r2SCAN+rVV10 run on InSnSe2 (R-3m) finished: hyperbolic spectral bandwidth Δ(ħω) = 0.00 eV, average interband ε₂ between 800 and 2500 nm = 9.5
r2SCAN shifted to the HSE06 gap with spin–orbit coupling run on BiLaLi₂Se₄ (P2/m) finished: theoretical excess of the optical onset over the energy gap = 0.56 eV, lowest photon energy with direct absorption coefficient α_dir ≥ 10 μm⁻¹ = 2.22 eV, α_direct at λ = 589 nm = 1.8 per μm, ideal solar cell efficiency for a 0.5 μm thick absorber with direct absorption only = 14.8 %